| formula | symmetry | theory | energy separation to the next valence band of the same spin [eV] |
|---|---|---|---|
| monoclinic MnSe2O5 | C2/c | r2SCAN+U | 0.10 |